We ran r²SCAN+rVV10 on NaScSnCl6 (P-31c) and found that its electron density of states mass is 3.1 m_e, its effective density of conduction states at 300 K is 1.3e+20 per cm³, its distance to the next conduction band is 0.17 eV, its hole mass is 0.69 m_e, its hole density of states mass is 0.66 m_e and its effective density of valence states at 300 K is 1.4e+19 per cm³.

We ran r²SCAN+rVV10 on NaY2US6 (R3) and found that its electron density of states mass is 9.6 m_e, its effective density of conduction states at 300 K is 7.4e+20 per cm³, its distance to the next conduction band of its spin is 0.02 eV, its distance to the conduction bottom of the other spin is 0.45 eV, its hole density of states mass is 26 m_e and its effective density of valence states at 300 K is 3.4e+21 per cm³.

When BiMnO4 (Cmcm) is calculated with r²SCAN+U, the electron density of states mass is 5.0 m_e, the effective density of conduction states at 300 K is 2.8e+20 per cm³, the distance to the next conduction band of its spin is 0.02 eV, the hole mass is 0.66 m_e, the hole density of states mass is 1.3 m_e and the effective density of valence states at 300 K is 3.6e+19 per cm³.

We ran r²SCAN+rVV10 on K3NdAc2Se6 (C2/m) and found that its electron density of states mass is 1.1 m_e, its effective density of conduction states at 300 K is 3e+19 per cm³, its distance to the next conduction band is 0.35 eV, its hole mass is 1.5 m_e, its hole density of states mass is 1.9 m_e and its effective density of valence states at 300 K is 6.6e+19 per cm³.